DFT results

Compound & Space group & Method & Wavelength at the reflectance minimum [nm] & Reflectivity at the bottom of the spectral dip [%] \\
\hline
Ca3Rh2Pd2As4 & P-3m1 & r2SCAN & 700 & 40 \\
La$_2$ScRh$_4$Sn$_3$ & P$\bar{4}$m2 & r2SCAN & 670 & 46 \\
Li$_3$PmBi$_2$ & P$\bar{3}$m1 & r2SCAN & 530 & 39 \\
La6SeS5 & C2/m & r²SCAN+rVV10 & 520 & 17 \\
Sr2NiSi3 & Fmmm & r2SCAN & 480 & 33 \\
YSc$_2$Al$_2$ & Cmcm & r2SCAN & 450 & 52 \\
CaZnGe & P6$_3$/mmc & r2SCAN & 410 & 37 \\
CaRh$_4$Si$_2$ & P4$_2$/mnm & r2SCAN & 600 & 56 \\
Ti2AuGa3 & Imm2 & r2SCAN & 400 & 45 \\
MnRuPdGa & F$\bar{4}$3m & r2SCAN & 670 & 47 \\
LaZn$_2$Al & Amm2 & r2SCAN & 740 & 59 \\
CaMgBi2 & P4/nmm & r²SCAN+rVV10 & 720 & 26 \\
Zr$_4$As$_3$P & P$\bar{3}$m1 & r2SCAN & 440 & 39 \\
Sc$_3$Zr$_2$TaN$_6$ & C2/m & r2SCAN & 410 & 10 \\
SrZn$_2$Bi$_2$ & Fmmm & r²SCAN+rVV10 & 660 & 50 \\
Ta$_2$WMo$_3$ & Cmmm & r2SCAN & 520 & 51 \\
LaPd$_4$In$_2$Al & R$\bar{3}$m & r2SCAN & 420 & 35 \\
PdSnSe & P213 & r2SCAN & 690 & 48 \\
CuFeO & P4/nmm & r2SCAN & 580 & 34 \\
YRh$_2$Sn & I4/mmm & r2SCAN & 510 & 43 \\
Mg4Pd2Zn3 & P-3m1 & r2SCAN & 720 & 57 \\
LaScIn$_2$ & Fm$\bar{3}$m & r2SCAN & 540 & 53 \\
Sr$_2$NiO$_3$F & I4mm & r²SCAN+U & 650 & 8 \\
Sc$_2$TiRu$_2$ & Cmmm & r2SCAN & 460 & 49 \\
Y$_2$ScSe$_3$ & Immm & r2SCAN & 400 & 7 \\
LaMgIrSi$_2$ & I$\bar{4}$m2 & r2SCAN & 460 & 41 \\
CaMgIn & P63/mmc & r2SCAN & 460 & 45 \\
La$_3$Pt$_4$Al$_4$ & Immm & r2SCAN & 480 & 44 \\
Sr$_3$YMg$_4$ & P4/mmm & r2SCAN & 600 & 50 \\
Ti$_4$CuGaN$_2$ & P$\bar{6}$m2 & r2SCAN & 600 & 48 \\
Ca$_6$Sn$_2$NSe & Fm$\bar{3}$m & r²SCAN+rVV10 & 480 & 30 \\
ScNiRhPd & Pmmm & r2SCAN & 700 & 50 \\